With r²SCAN+rVV10, we obtain for FrNbS4 [C2/c] an electron effective mass of 1.10 mₑ. With SevenNet-l3i5 (machine-learned potential), we obtain for InB5AsSb5 [P3m1] an E$_{f}$ of 0.33 eV atom⁻¹. With r²SCAN, we obtain for Ti4Co5In [P4/mmm] a volume scaling exponent of the magnetic moment of 1.87 and a bulk modulus of 152 GPa. Calculations on tetragonal FeMoO₄Cl [P4/nmm, #129] with PBEsol+DMFT yield a long-time d-shell moment in the paramagnet (maximum over sites) of 4.660 μB and a maximum short-time (τ = 0) d-shell moment of 4.694 μB. Calculations on the (001) surface of Sc3TiN3 [Cm] with PBEsol yield a surface energy σ of 1.99 J/m^2. Calculations on C$_{19}$H$_{19}$NS [P2$_{1}$] with r²SCAN+rVV10 yield a volume per atom of 9.6 Å³ per atom. With r²SCAN with HSE06's shift, we obtain for amorphous Al$_{0.51}$Y$_{0.49}$O$_{x}$N$_{y}$ (N/(N+O) = 0.43) (remark: a learned potential made the glass) a calculated Tauc bandgap E$_{g}$ of 3.768 eV and a n at 633 nm of 2.091. With r²SCAN, we obtain for YMgGaSn [Pmmm] a bare plasma frequency ω$_{pl}$ of 5.89 eV, a √⟨v_F²⟩ of 9.02 ×10⁵ m/s, a ρλ of 13.3 ×10⁻¹⁶ Ω m², a smallest principal plasma frequency of 5.74 eV, a maximum Drude plasma frequency of 6.14 eV and a figure of merit ρλ along the optimal transport axis of 12.1 ×10⁻¹⁶ Ω m². With r²SCAN, we obtain for La$_{2}$Pd$_{7}$Al$_{12}$ [P$\bar{6}$] a volume per atom of 17.2 Å³ per atom. Calculations on TiIrGe [P-6m2] with r²SCAN yield a Ti-projected spin moment magnitude from a calculation with spin-orbit coupling of 0.42 μB. Calculations on the (100) surface of AcZnAsO [P4/nmm] (8.3 Å film) with HSE06 yield a calculated VBM–CBM gap of 1.73 eV. With r²SCAN, we obtain for PdCuGa$_{2}$ [P4/mmm] an electron occupation of the 4p subshell per gallium atom of 2.3 and an E$_{F}$-referenced center of mass of the occupied Ga 4p partial DOS of -4.47 eV. With MACE-MPA-0 (machine-learned potential), we obtain for RhPt$_{5}$ [Cmmm] a Voigt–Reuss–Hill shear modulus of 64.94 GPa, a Young's modulus (Voigt–Reuss–Hill average) of 179.1 GPa, a Voigt-Reuss-Hill Poisson ratio ν$_{VRH}$ of 0.379, a v$_{L}$ (polycrystal) of 4.150 km s⁻¹, a transverse wave speed c$_{T}$ in a polycrystalline solid of 1.833 km s⁻¹ and a Debye temperature from elastic constants of 247.3 K. Calculations on a Rb$_{2}$S(111) [Fm$\bar{3}$m]/CdTe(110) [F$\bar{4}$3m] stack with r²SCAN+rVV10 yield a W$_{sep}$ of 0.160 J/m^2, a smallest cross-interface atomic separation of 3.67 Å and an interface dipole (ID) of -1.13 eV. Calculations on Mg2Hg3Te5 [I-4m2] (+0.8% biaxial strain in the (001) plane) with WC yield a calculated minimum vertical band gap of 0.465 eV. Calculations on PbYGaCl$_{6}$ [P4$_{2}$nm] with r²SCAN+rVV10 yield an electron occupation of the 4p subshell per gallium atom of 0.8, an electron occupation of the 3p subshell per chlorine atom of 5.4 and a band center ε_3p − E$_{VBM}$ of occupied Cl states of -2.62 eV. With HSE06, we obtain for Li$_{2}$FeP$_{4}$O$_{12}$ [Pc] a volume per atom of 12.1 Å³ per atom. Calculations on Sn$_{4}$I$_{7}$Br [P3m1] with r²SCAN+rVV10 yield a ΔE$_{hull}$ of 10 meV atom⁻¹, an atomisation energy per atom of 2.68 eV atom⁻¹, a volumetric mass density of 5.03 g cm⁻³ and a formation energy E$_{f}$ calculated with spin–orbit coupling (SOC) of -0.535 eV atom⁻¹. With r²SCAN, we obtain for BaLa$_{2}$Ir [R$\bar{3}$m] (+1% (0001) biaxial strain) a unit-cell parameter a of 4.335 Å, a unit cell dimension c of 30.95 Å, a volumetric mass density of 6.008 g cm⁻³, an average nearest-neighbour interatomic distance of 3.252 Å, a minimum first-shell coordination distance d$_{min}$ of Ir of 2.891 Å and a distance from iridium to the furthest atom in its first coordination sphere of 2.891 Å. With r²SCAN, we obtain for Ba$_{2}$Pd$_{4}$GaGe$_{3}$ [P$\bar{4}$m2] a R(450 nm) of 44 %, a R(550 nm) of 65 %, a R(633 nm) of 66 % and a R(650 nm) of 68 %. Calculations on WB$_{2}$(0001) [P6$_{3}$/mmc] on a Ca$_{3}$WO$_{6}$(010) [P2$_{1}$/c] substrate with r²SCAN+rVV10 with HSE06 band edges (remark: this method failed a lab check: a barrier's change between two metals on one substrate) yield a barrier height Φ$_{Bn}$ of 0.47 eV and a barrier height Φ$_{Bp}$ of 4.15 eV. With r²SCAN, we obtain for Y4PtZn [F-43m] a bare plasma frequency ω$_{pl}$ of 1.51 eV, a √⟨v_F²⟩ of 1.62 ×10⁵ m/s and a ρλ of 40.6 ×10⁻¹⁶ Ω m². Calculations on AlSb [F$\bar{4}$3m] with r²SCAN with spin–orbit coupling yield an intrinsic σ/τ at 600 K of 3.7e-05 ×10¹⁸ per Ω m s and an intrinsic σ/τ at 900 K of 0.0045 ×10¹⁸ per Ω m s. With r²SCAN+U, we obtain for CuNiP$_{2}$O$_{7}$ [C2] an absolute value of eQV_zz/h at the nickel nucleus of 30.0 MHz, a highest ν$_{NQR}$(Ni) of 15.0 MHz, a V$_{zz}$(P) of 6.05 ×10²¹ V/m² and a η$_{Q}$(P) of 0.21.